r²SCAN+U gives B8 Ba1 Cu8 O24 Sr3 (P222) an electrons per atom (filled shells, O 2p) of 5.1 and a band centre from the valence band top (filled shells, O 2p) of -3.52 eV.

r2SCAN gives Ca2 Ge1 Ir4 P3 (P-4m2) an electrons per atom (filled shells, Ir 5d) of 8.0, a band centre from the Fermi level (filled shells, Ir 5d) of -3.65 eV, an electrons per atom (filled shells, Ge 4s) of 1.4, a band centre from the Fermi level (filled shells, Ge 4s) of -9.75 eV, an electrons per atom (filled shells, Ge 4p) of 2.9 and a band centre from the Fermi level (filled shells, Ge 4p) of -4.43 eV.

r2SCAN predicts that AgCu3Se3 (silver copper selenide) (R-3) has an electrons per atom (filled shells, Ag 4d) of 9.8, a band centre from the Fermi level (filled shells, Ag 4d) of -3.79 eV, an electrons per atom (filled shells, Cu 3d) of 9.7, a band centre from the Fermi level (filled shells, Cu 3d) of -2.52 eV, an electrons per atom (filled shells, Se 4p) of 4.8 and a band centre from the Fermi level (filled shells, Se 4p) of -3.46 eV.

r2SCAN gives Y4Cu2AuSb8 (yttrium copper gold antimonide) (I-42m) an electrons per atom (filled shells, Sb 5s) of 1.6, a band centre from the Fermi level (filled shells, Sb 5s) of -9.52 eV, an electrons per atom (filled shells, Sb 5p) of 3.6 and a band centre from the Fermi level (filled shells, Sb 5p) of -3.03 eV.

r²SCAN+rVV10 predicts that Rb5Te3 (rubidium telluride) (I4/m) has an electrons per atom (filled shells, Rb 4p) of 6.0, a band centre from the valence band top (filled shells, Rb 4p) of -11.18 eV, an electrons per atom (filled shells, Te 5s) of 1.8, a band centre from the valence band top (filled shells, Te 5s) of -9.18 eV, an electrons per atom (filled shells, Te 5p) of 5.2 and a band centre from the valence band top (filled shells, Te 5p) of -0.73 eV.

r²SCAN+U+rVV10 gives K3Na3MnI8 (R-3m) an electrons per atom (filled shells, K 3p) of 6.0, a band centre from the valence band top (filled shells, K 3p) of -12.79 eV, an electrons per atom (filled shells, Mn 3d) of 5.2, a band centre from the valence band top (filled shells, Mn 3d) of -3.59 eV, an electrons per atom (filled shells, I 5p) of 5.7 and a band centre from the valence band top (filled shells, I 5p) of -1.21 eV.

r²SCAN+rVV10 predicts that La2Sn3Bi3 intermetallic (Pmmm) has an electrons per atom (filled shells, Sn 5p) of 2.4, a band centre from the Fermi level (filled shells, Sn 5p) of -2.61 eV, an electrons per atom (filled shells, Bi 6s) of 1.8, a band centre from the Fermi level (filled shells, Bi 6s) of -10.98 eV, an electrons per atom (filled shells, Bi 6p) of 3.1 and a band centre from the Fermi level (filled shells, Bi 6p) of -2.76 eV.

r²SCAN+U gives CsNpTaO6 (cesium neptunium tantalum oxide) (Imma) an electrons per atom (filled shells, Ta 5d) of 2.3, a band centre from the valence band top (filled shells, Ta 5d) of -3.55 eV, an electrons per atom (filled shells, O 2p) of 4.7 and a band centre from the valence band top (filled shells, O 2p) of -2.14 eV.

r2SCAN predicts that KFeHfS3 (P21/m) has an electrons per atom (filled shells, K 3p) of 6.0, a band centre from the valence band top (filled shells, K 3p) of -14.59 eV, an electrons per atom (filled shells, Fe 3d) of 6.7, a band centre from the valence band top (filled shells, Fe 3d) of -2.43 eV, an electrons per atom (filled shells, Hf 5d) of 2.8 and an electrons per atom (filled shells, S 3p) of 4.8.

r2SCAN gives Na4Mn3CrSe8 (sodium manganese chromium selenide) (R-3m) an electrons per atom (filled shells, Mn 3d) of 5.3, a band centre from the Fermi level (filled shells, Mn 3d) of -3.45 eV, an electrons per atom (filled shells, Cr 3d) of 4.7, a band centre from the Fermi level (filled shells, Cr 3d) of -2.49 eV, an electrons per atom (filled shells, Se 4p) of 4.9 and a band centre from the Fermi level (filled shells, Se 4p) of -2.89 eV.

r²SCAN+rVV10 predicts that Ba3PdAs (barium palladium arsenide) (P2_1/c) has an electrons per atom (filled shells, As 4p) of 4.9 and a band centre from the Fermi level (filled shells, As 4p) of -1.89 eV.

r2SCAN gives La3Au4Ga4 intermetallic (Immm) an electrons per atom (filled shells, La 5d) of 2.0, a band centre from the Fermi level (filled shells, La 5d) of -2.46 eV, an electrons per atom (filled shells, La 4f) of 0.2, a band centre from the Fermi level (filled shells, La 4f) of -1.79 eV, an electrons per atom (filled shells, Au 5d) of 9.5 and a band centre from the Fermi level (filled shells, Au 5d) of -5.14 eV.

r2SCAN predicts that SrLa2Ga4 intermetallic (Immm) has an electrons per atom (filled shells, Ga 4p) of 2.4 and a band centre from the Fermi level (filled shells, Ga 4p) of -1.79 eV.

r2SCAN gives SrPt3Al2 (P6/mmm) an electrons per atom (filled shells, Pt 5d) of 9.1, a band centre from the Fermi level (filled shells, Pt 5d) of -3.80 eV, an electrons per atom (filled shells, Al 3p) of 2.3 and a band centre from the Fermi level (filled shells, Al 3p) of -3.91 eV.

r2SCAN gives CuRuO(AsO4) (P-1) an electrons per atom (filled shells, Cu 3d) of 9.4, a band centre from the valence band top (filled shells, Cu 3d) of -2.18 eV, an electrons per atom (filled shells, Ru 4d) of 6.2, a band centre from the valence band top (filled shells, Ru 4d) of -2.78 eV, an electrons per atom (filled shells, As 4s) of 0.6 and a band centre from the valence band top (filled shells, As 4s) of -11.16 eV.

r2SCAN predicts that YPt2In (Amm2) has an electrons per atom (filled shells, In 5p) of 2.1 and a band centre from the Fermi level (filled shells, In 5p) of -3.43 eV.

r2SCAN predicts that YRhIn2 (Cmcm) has an electrons per atom (filled shells, Y 4d) of 1.9, a band centre from the Fermi level (filled shells, Y 4d) of -2.43 eV, an electrons per atom (filled shells, Rh 4d) of 8.5, a band centre from the Fermi level (filled shells, Rh 4d) of -2.30 eV, an electrons per atom (filled shells, In 5s) of 1.0 and a band centre from the Fermi level (filled shells, In 5s) of -6.15 eV.

r2SCAN predicts that As4 S3 Si1 Y8 (R-3m) has an electrons per atom (filled shells, Y 4d) of 2.0, an electrons per atom (filled shells, Si 3p) of 3.3, a band centre from the Fermi level (filled shells, Si 3p) of -1.84 eV, an electrons per atom (filled shells, As 4s) of 1.5, a band centre from the Fermi level (filled shells, As 4s) of -11.17 eV and an electrons per atom (filled shells, As 4p) of 4.0.

r2SCAN gives Sc9ZrIn2 intermetallic (P4/mmm) an electrons per atom (filled shells, Sc 3d) of 1.8, a band centre from the Fermi level (filled shells, Sc 3d) of -1.00 eV, an electrons per atom (filled shells, Zr 4d) of 3.4, a band centre from the Fermi level (filled shells, Zr 4d) of -0.93 eV, an electrons per atom (filled shells, In 5s) of 1.3 and a band centre from the Fermi level (filled shells, In 5s) of -5.84 eV.

r²SCAN+U+rVV10 predicts that Br1 Cl4 Co1 Ga1 (P-1) has an electrons per atom (filled shells, Co 3d) of 7.2, a band centre from the valence band top (filled shells, Co 3d) of -3.45 eV, an electrons per atom (filled shells, Ga 4s) of 0.9, a band centre from the valence band top (filled shells, Ga 4s) of -8.42 eV, an electrons per atom (filled shells, Ga 4p) of 1.5 and an electrons per atom (filled shells, Br 4p) of 5.5.

r2SCAN predicts that LaMgPd4 (F-43m) has an electrons per atom (filled shells, La 5d) of 2.4, a band centre from the Fermi level (filled shells, La 5d) of -2.44 eV, an electrons per atom (filled shells, La 4f) of 0.2, a band centre from the Fermi level (filled shells, La 4f) of -2.16 eV, an electrons per atom (filled shells, Pd 4d) of 9.3 and a band centre from the Fermi level (filled shells, Pd 4d) of -2.73 eV.

r2SCAN predicts that Zr4VSe8 (C2/m) has an electrons per atom (filled shells, Zr 4d) of 2.8, an electrons per atom (filled shells, V 3d) of 3.8, a band centre from the Fermi level (filled shells, V 3d) of -1.85 eV, an electrons per atom (filled shells, Se 4p) of 4.5 and a band centre from the Fermi level (filled shells, Se 4p) of -3.70 eV.

r2SCAN predicts that ZrTiCr4 intermetallic (F-43m) has an electrons per atom (filled shells, Zr 4d) of 3.2, a band centre from the Fermi level (filled shells, Zr 4d) of -1.64 eV, an electrons per atom (filled shells, Ti 3d) of 2.8, a band centre from the Fermi level (filled shells, Ti 3d) of -1.20 eV, an electrons per atom (filled shells, Cr 3d) of 5.1 and a band centre from the Fermi level (filled shells, Cr 3d) of -1.79 eV.

r²SCAN+U predicts that Cs2CaPuCl6 (Fm-3m) has an electrons per atom (filled shells, Cl 3p) of 5.6 and a band centre from the valence band top (filled shells, Cl 3p) of -5.81 eV.

r²SCAN+rVV10 gives Ra2CaTe3 (radium calcium telluride) (P-3m1) an electrons per atom (filled shells, Te 5s) of 1.9, a band centre from the valence band top (filled shells, Te 5s) of -9.48 eV, an electrons per atom (filled shells, Te 5p) of 5.4 and a band centre from the valence band top (filled shells, Te 5p) of -1.12 eV.

r²SCAN+rVV10 predicts that As1 Cs1 S4 Sr1 (P2_1/m) has an electrons per atom (filled shells, Cs 5p) of 6.0, a band centre from the valence band top (filled shells, Cs 5p) of -7.25 eV, an electrons per atom (filled shells, As 4s) of 1.4, a band centre from the valence band top (filled shells, As 4s) of -12.67 eV, an electrons per atom (filled shells, As 4p) of 2.8 and an electrons per atom (filled shells, S 3p) of 4.9.

r2SCAN gives Rh2UO6 (P42/mnm) an electrons per atom (filled shells, O 2p) of 4.6 and a band centre from the valence band top (filled shells, O 2p) of -4.53 eV.

r2SCAN predicts that Lu2Ni2In intermetallic (Cmmm) has an electrons per atom (filled shells, In 5s) of 1.1, a band centre from the Fermi level (filled shells, In 5s) of -5.85 eV, an electrons per atom (filled shells, In 5p) of 2.3 and a band centre from the Fermi level (filled shells, In 5p) of -2.36 eV.

r²SCAN+U gives PaPu2F12 (C2/m) an electrons per atom (filled shells, Pu 5f) of 4.7, a band centre from the Fermi level (filled shells, Pu 5f) of -2.22 eV, an electrons per atom (filled shells, F 2p) of 5.4 and a band centre from the Fermi level (filled shells, F 2p) of -5.17 eV.

r2SCAN predicts that U3Fe2Ge7 (uranium iron germanide) (Cmmm) has an electrons per atom (filled shells, Ge 4s) of 1.3, a band centre from the Fermi level (filled shells, Ge 4s) of -8.70 eV, an electrons per atom (filled shells, Ge 4p) of 2.6 and a band centre from the Fermi level (filled shells, Ge 4p) of -3.20 eV.

r²SCAN+U+rVV10 predicts that RbTlMn2Br8 (rubidium thallium manganese bromide) (P-3) has an electrons per atom (filled shells, Rb 4p) of 6.0, a band centre from the valence band top (filled shells, Rb 4p) of -9.69 eV, an electrons per atom (filled shells, Tl 6s) of 1.2, a band centre from the valence band top (filled shells, Tl 6s) of -6.38 eV, an electrons per atom (filled shells, Tl 6p) of 1.4 and an electrons per atom (filled shells, Mn 3d) of 5.2.

r²SCAN+rVV10 gives C3H10N2TeZn (Pbcm) an electrons per atom (filled shells, C 2p) of 2.9, a band centre from the valence band top (filled shells, C 2p) of -6.02 eV, an electrons per atom (filled shells, Te 5s) of 1.9, a band centre from the valence band top (filled shells, Te 5s) of -9.72 eV, an electrons per atom (filled shells, Te 5p) of 5.2 and a band centre from the valence band top (filled shells, Te 5p) of -0.80 eV.